DFT results

zincite (ZnO) by DFT-LDA => cell volume 46.06 Å³, number of atoms in the cell 4
Sc3GaO (space group No. 47) by AM05 => cell volume (5 atoms) 82.18 Å³, volume per atom 16.44 Å³
ordered Mg0.4Hg0.6S (space group No. 119) by r2SCAN meta-GGA => cell volume 492.5 Å³, number of atoms in the cell 20
BaAlGe (space group No. 187) by PET-OMAD-S (machine-learned potential) => cell volume 82.58 Å³, number of formula units Z 1
InSnAsSe (space group P3m1) by r2SCAN+rVV10 => cell volume 116.4 Å³, number of atoms in the cell 4
LiBeAs (space group No. 129) by PBE+D3(BJ) => cell volume (6 atoms) 82.02 Å³, volume per atom 13.67 Å³
Ni2PdCuSn4 (space group P-3m1) by DFT-LDA => cell volume 139.7 Å³, number of formula units Z 1
Sr7CdO8 (space group No. 225) by r2SCAN meta-GGA => cell volume (64 atoms) 1063 Å³
TiSiO4 (space group I-4) by DFT (PBEsol) => cell volume 247.2 Å³, number of formula units Z 2, volume per atom 20.60 Å³
Sn3S5Te (space group No. 156) by rev-vdW-DF2 => cell volume (9 atoms) 219.3 Å³, volume per atom 24.37 Å³
In2Al5As4P3 (space group No. 160) by PET-OMat-S (machine-learned potential) => cell volume (hexagonal axes) 1005 Å³, number of atoms in the cell 42, volume per atom 23.92 Å³
Pd2RuPtGe4 (space group No. 6) by optB88-vdW => cell volume 132.4 Å³, number of formula units Z 1, volume per atom 16.55 Å³
Bi2SSe2 (space group C2/m) by r2SCAN+D3(BJ) => cell volume 582.0 Å³, number of atoms in the cell 20
Al2Zr2Se3S3 (space group No. 6) by BEEF-vdW => cell volume 215.3 Å³, number of formula units Z 1
L10 PdZn (space group No. 123) by r2SCAN meta-GGA => cell volume 27.84 Å³, number of formula units Z 1
NbMoS4 (space group No. 164) by DFT-LDA => cell volume 209.3 Å³, number of atoms in the cell 12
Mg2Zn2S3Se (space group No. 35) by B1WC => cell volume 344.1 Å³, number of formula units Z 2, volume per atom 21.51 Å³
B2AlP2Sb (space group I-4m2) by DFT (PBEsol) => cell volume 197.8 Å³, number of atoms in the cell 12
Pt8Pb (space group No. 139) by r2SCAN meta-GGA => cell volume (Z = 2) 289.1 Å³
GeSi8C (space group No. 44) by DFT-LDA => cell volume 350.6 Å³, number of formula units Z 2
CaBi2S3O (space group No. 8) by DFT-LDA => cell volume (14 atoms) 333.9 Å³
W4GeC (space group No. 13) by r2SCAN meta-GGA => cell volume 186.9 Å³, number of atoms in the cell 12
glaserite-type Cs3NaMo2O8 by HSE06 hybrid DFT => cell volume 294.7 Å³, number of formula units Z 1
Nd4Ni2PbSb3 (space group No. 25) by r2SCAN meta-GGA => cell volume (Z = 1) 270.8 Å³
Ta3Al (space group Pm-3n) by DFT (PBEsol) => cell volume 136.5 Å³, number of formula units Z 2, volume per atom 17.07 Å³
LaCd3As3 (space group No. 63) by r2SCAN meta-GGA => cell volume 739.2 Å³, number of formula units Z 4
Cs2MgBr4 (space group No. 139) by revPBE0 => cell volume (14 atoms) 553.5 Å³
BiIn2S4 (space group No. 126) by r2SCAN meta-GGA => cell volume 791.3 Å³, number of formula units Z 4, volume per atom 28.26 Å³
Co4NiSi5 (space group No. 83) by HSE06 hybrid DFT (remark: doubtful) => cell volume 105.7 Å³, number of formula units Z 1
Pt3Si (space group No. 62) by DFT (PBEsol) => cell volume (16 atoms) 233.6 Å³, volume per atom 14.60 Å³
LuCuSe2 (space group No. 62) by DFT (PBEsol) => cell volume (16 atoms) 344.4 Å³
Sc2InAlN4 (space group No. 65) by rev-vdW-DF2 => cell volume 176.3 Å³, number of atoms in the cell 16